Simulation summary

crystal	symmetry	method	result
rhombohedral VAuF₆	R3̄, rhombohedral	PBEsol	cell volume V (hexagonal axes, 24 atoms) 334.8 Å³
orthorhombic SnHfO₄	Cmmm, orthorhombic	optB88-vdW	unit-cell volume (12 atoms) 151.4 Å³
orthorhombic Sc₄Si₃	Pmc2₁, orthorhombic	r2SCAN	conventional cell volume (56 atoms) 1070 Å³
PtNiSi2	Cc	PET-OMat-S (machine-learned potential)	cell volume V 441.7 Å³; number of formula units Z 8; volume per atom 13.80 Å³
MgCdSe2	Amm2	HSE06	cell volume V 466.6 Å³; number of formula units Z 4
W2AlC	P63/mmc	r2SCAN	unit cell volume 105.3 Å³; number of atoms in the cell 8
monoclinic Mg₄Pb₆Se₄TeS₅	Pm, monoclinic	r2SCAN	volume of the unit cell 502.8 Å³; number of formula units Z 1; volume per atom 25.14 Å³
rhombohedral Sn₃GeO₈	R3̄, rhombohedral	r2SCAN	volume of the unit cell (hexagonal axes) 375.0 Å³; number of formula units Z 3
orthorhombic Fe₃Zn₄Ag₃S₁₀	Pmm2, orthorhombic	r2SCAN	cell volume V 407.8 Å³; number of formula units Z 1
tetragonal TiZr₇Ni₈	I4/mmm, tetragonal	r2SCAN	unit-cell volume 514.5 Å³; number of formula units Z 2
tetragonal AlNi₆Hf	P4/mmm, tetragonal	LDA	unit cell volume (Z = 1) 90.35 Å³
cubic zinc telluride	F4̄3m, cubic	PBEsol	cell volume 223.5 Å³; number of atoms in the cell 8
Sc2TiN3	P-3m1	r2SCAN	unit cell volume 63.78 Å³; number of formula units Z 1
Sr2Pd2Ga	Fdd2	PBEsol	unit cell volume 941.4 Å³; number of formula units Z 8
orthorhombic SnPb₃S₄	Pmm2, orthorhombic	WC	conventional cell volume (Z = 1) 205.6 Å³
tetragonal cadmium	I4/mmm, tetragonal	r2SCAN	volume of the conventional unit cell (2 atoms) 44.51 Å³
LiCdInSe3	Cm	r2SCAN+rVV10	volume of the conventional unit cell (12 atoms) 319.2 Å³; volume per atom 26.60 Å³
TlAgSe2	P-31m	vdW-DF-cx	unit cell volume 662.6 Å³; number of formula units Z 6
orthorhombic Mg₂Pb₂SeTe₃	Pmmm, orthorhombic	PBE	volume of the unit cell 243.7 Å³; number of formula units Z 1
monoclinic Rh₇Sc₃As₄	C2/m, monoclinic	r2SCAN	volume of the unit cell (28 atoms) 441.8 Å³
cubic Ge₃Sb₄O₁₂	I4̄3d, cubic	r2SCAN	conventional cell volume 1175 Å³; number of atoms in the cell 76
Sc4Se5	P21/c	r2SCAN+rVV10	cell volume 788.4 Å³; number of atoms in the cell 36
chalcopyrite zinc tin arsenide	-	PBE	unit cell volume 421.1 Å³; number of formula units Z 4
cubic bismuth monoiodide	Fm3̄m, cubic	PBE+D3(BJ)	volume of the conventional unit cell 292.1 Å³; number of atoms in the cell 8